Calculated properties

| Formula | Symmetry | Case | Functional | Remark | Result |
|---|---|---|---|---|---|
| trigonal NaSc(SO4)2 | P3 | - | HSE06 | - | calculated smallest valence-to-conduction band separation at the same k-point 6.73 eV |
| rhombohedral CrRu3Si3Te | R3 | ISPIN = 1 | r²SCAN | - | shear modulus μ 78 GPa; Young's modulus 203 GPa |
| tetragonal EuYClF4 | P4/nmm | - | r²SCAN | the magnetic order is undecided | maximum local magnetic moment 6.77 Bohr magnetons; magnetisation μ0M 0.67 T; FM stabilisation energy against the most favourable competing order 0.0 meV per magnetic atom |
| tetragonal AgPt | P4/mmm | - | PBEsol | - | bulk modulus B 191 GPa |
| trigonal Al3NP2 | P3m1 | -1.6% isotropic strain within the (11-20) plane | HSE06 | - | calculated electronic band gap 0.95 eV |
| orthorhombic Na2FePo2 | Ibam | - | r2SCAN+rVV10 | - | maximum local magnetic moment 3.35 Bohr magnetons; magnetisation μ0M 0.00 T; FM stabilisation energy against the most favourable competing order -26 meV per magnetic atom |
| AlN, doped with 10^16.5 cm⁻³ Mg, grown at 650 °C with anion share 1 and 10^0 bar of hydrogen, annealed at 650 °C | - | - | VASP (PBEsol with hybrid band edges) | hydrogen from H2 or its compound with the anion, whichever gives it the lower chemical potential | EA − EV 1.22 eV |
| orthorhombic ScMn2Fe4Ga6 | Immm | - | r²SCAN | - | density ρ 7.24 g/cc; energy relative to the most stable decomposition products 18 meV/atom; cohesive energy Ec 3.82 eV atom⁻¹; density of states at the Fermi energy 0.52 per eV per atom |